DFT results

formula	space group	functional	remark	result
Ti4Ru	I4/m	HSE06 hybrid DFT	-	unit-cell volume (Z = 2) 159.7 Å³
Ti3Cu	Pm-3n	DFT (PBEsol)	-	volume of the conventional unit cell (8 atoms) 119.6 Å³
fluorite-type stannic oxide	-	rSCAN	-	cell volume V (Z = 4) 129.0 Å³
ordered BaHf0.5Zr0.5S3	P4/mmm	SevenNet-0 (machine-learned potential)	-	volume of the conventional unit cell (10 atoms) 255.6 Å³
Rb5LaBi4Te10	C2/m	r2SCAN+rVV10	-	unit cell volume 1550 Å³; number of atoms in the cell 40; volume per atom 38.74 Å³
TaIr	I41/amd	r2SCAN+rVV10	-	cell volume (Z = 4) 126.3 Å³
Cr6CN	P-1	r2SCAN meta-GGA	-	cell volume V (Z = 1) 90.08 Å³; volume per atom 11.26 Å³
PdPt2	P-3m1	EAM (force field)	-	unit cell volume (Z = 1) 44.59 Å³
Cu5In	P-62m	optB88-vdW	-	unit-cell volume (Z = 1) 81.59 Å³
SnGePb6	P3m1	DFT-LDA	-	unit-cell volume 276.3 Å³; number of formula units Z 1
La2TmInO6	P21/c	r2SCAN meta-GGA	-	cell volume V 287.8 Å³; number of atoms in the cell 20
Na2AgBiO4	P21/m	r2SCAN meta-GGA	-	cell volume 226.4 Å³; number of formula units Z 2
Au3Cu2	P-3m1	r2SCAN meta-GGA	-	unit cell volume 82.07 Å³; number of formula units Z 1; volume per atom 16.41 Å³
hexagonal ε-niobium mononitride	-	r2SCAN meta-GGA	-	conventional cell volume 86.56 Å³; number of atoms in the cell 8
CaPdCu4	F-43m	DFT (PBEsol)	-	cell volume V (Z = 4) 338.8 Å³
TaNbO4	P21/c	MACE-MPA-0 (machine-learned potential)	-	unit cell volume 145.7 Å³; number of atoms in the cell 12; volume per atom 12.14 Å³
ScZrPd3	C2/m	r2SCAN meta-GGA	-	conventional cell volume (20 atoms) 347.0 Å³
AgSbSe2 (silver antimony selenide)	R-3m	PET-OMat-S (machine-learned potential)	-	cell volume (hexagonal axes) 290.1 Å³; number of formula units Z 3; volume per atom 24.18 Å³
Li3Lu2ScPt3Ge3	Imm2	DFT (PBEsol)	-	cell volume V (24 atoms) 378.6 Å³; volume per atom 15.78 Å³
RbBaHfTaO6	P4/nmm	r2SCAN meta-GGA	-	conventional cell volume 277.8 Å³; number of atoms in the cell 20
TiFeCoSi	I-4m2	r2SCAN meta-GGA	-	unit-cell volume (Z = 2) 91.62 Å³
antifluorite Mg2Ge	Fm-3m	HSE06 hybrid DFT	-	unit cell volume (12 atoms) 259.0 Å³; volume per atom 21.58 Å³
Ta7NbMo4	I4/mmm	HSE03	-	cell volume V 409.3 Å³; number of formula units Z 2; volume per atom 17.06 Å³
A15 Cr3Rh	Pm-3n	MS0	-	conventional cell volume (8 atoms) 95.40 Å³
AgSbSe3	C2/m	DFT (PBEsol)	-	cell volume 528.4 Å³; number of formula units Z 4
Cu2NCl	C2	DFT (PBE)	-	unit cell volume 118.5 Å³; number of atoms in the cell 8; volume per atom 14.81 Å³
Cs2TiF6 (caesium hexafluorotitanate)	P-3m1	r2SCAN+SOC	-	unit-cell volume (Z = 1) 166.1 Å³; volume per atom 18.45 Å³
Lu2MoO6	P321	r2SCAN+U	-	volume of the conventional unit cell (27 atoms) 344.5 Å³
NbPdSi	P21/m	r2SCAN meta-GGA	-	cell volume 272.2 Å³; number of atoms in the cell 18
Na2HfCl2Br4	C2/m	DFT (PBEsol)	doubtful: two programs disagree under PBEsol	unit cell volume 532.9 Å³; number of formula units Z 2
PbSn4Te5	I4/mmm	SevenNet-l3i5 (machine-learned potential)	-	unit cell volume 669.4 Å³; number of formula units Z 2
NaFeO2	R-3m	DFT-LDA	-	unit cell volume (hexagonal axes, Z = 3) 107.4 Å³; volume per atom 8.951 Å³